DFT results

Calculations on Mg$_2$ScNb$_3$N$_6$ (C2/m, no. 12) with DFT-r2SCAN yield a plasma frequency of 4.41 eV, a rms Fermi velocity of 4.71 ×10⁵ m/s, a resistivity times mean free path of 12.6 ×10⁻¹⁶ Ω m², a lowest plasma frequency of 2.98 eV, a highest plasma frequency of 5.35 eV and a resistivity times mean free path along best axis of 8.98 ×10⁻¹⁶ Ω m².
Calculations on TiNi$_7$ (P$\bar{6}$m2, no. 187) with DFT-r2SCAN yield a plasma frequency of 3.34 eV, a rms Fermi velocity of 1.75 ×10⁵ m/s, a resistivity times mean free path of 9.78 ×10⁻¹⁶ Ω m², a lowest plasma frequency of 3.17 eV, a highest plasma frequency of 3.65 eV and a resistivity times mean free path along best axis of 8.16 ×10⁻¹⁶ Ω m².